| crystal | symmetry | system | functional | S (p-type, 10²⁰ cm⁻³, 600 K, constant τ) [μV K⁻¹] | hole conductivity effective mass m*_c (p = 10²⁰ cm⁻³, T = 600 K) [m_e] | complexity factor N_v*K* at a hole doping level of 10²⁰ cm⁻³ and T = 600 K | (S²σ)_max for hole doping (CRTA, τ = 10 fs, T = 600 K) [μW/(cm K²)] | maximum p-type power factor along the best axis at 600 K (τ = 10 fs) [μW/(cm K²)] | ratio of the maximum p-type power factor along the best axis to the worst-axis power factor at the same carrier concentration and 600 K |
|---|---|---|---|---|---|---|---|---|---|
| CuScTe2 | #156 | temperature: 600, bands: hse06, doping: 20 | Boltzmann transport at a constant relaxation time (r²SCAN's bands fitted to HSE06's, with spin-orbit coupling) | 124 | 0.35 | 1.7 | 12.3 | 13.0 | 1.1 |